crystal  space group  system  theory  formation energy [eV/atom]  experiment
Na3PO4  I-42m, no. 121  -  DFT (r2SCAN)  -2.33  Na3PO4 (P-421c): formation enthalpy -457 kcal/mol (298 K)
CaMg4Si2  P42/mnm  -  DFT (r2SCAN)  -0.24  -
stillwellite-(Ce) (CeSiBO5)  -  -  r2SCAN+rVV10  -3.25  -
KYCdBr6  P-31c, no. 163  -  r2SCAN+rVV10  -1.73  -
Ba2Co3Rh3Pb4  P6/mmm, no. 191  2 + 2 superlattice  PET-OMat-S (machine-learned potential)  0.07  -
Ag2Au2Al  Cmc21, no. 36  -  DFT (r2SCAN)  -0.14  -
Pb2ScSbO6  R3, no. 146  -  DFT (r2SCAN)  -2.06  -
MgNi2Ga  P4/mmm, no. 123  -  RPA@r2SCAN  -0.30  -